BaSeI (space group Immm) / PET-MAD-S 1.6 (machine-learned potential) / cell volume: 498.9 Å³ / number of atoms in the cell: 12
TeSe2 (space group Cmmm) / r2SCAN+D3(BJ) / cell volume (6 atoms): 176.6 Å³ / volume per atom: 29.43 Å³
Th₂H₂Se (space group No. 164) / r²SCAN / cell volume: 94.10 Å³ / number of formula units Z: 1
SiGa (space group No. 216) / GGA-PBEsol / cell volume: 173.8 Å³ / number of formula units Z: 4
SrCoRhSi₂ (space group No. 119) / r²SCAN / cell volume: 173.0 Å³ / number of formula units Z: 2
ScNbS₄ (space group No. 187) / PBE+D3(BJ) / cell volume: 115.9 Å³ / number of formula units Z: 1 / volume per atom: 19.32 Å³
Zr₂CuSi₄ (space group No. 63) / r2SCAN+rVV10 / cell volume (Z = 4): 445.2 Å³
KNa₅H₄F₂ (space group No. 8) / SevenNet-0 (machine-learned potential) / cell volume: 349.0 Å³ / number of atoms in the cell: 24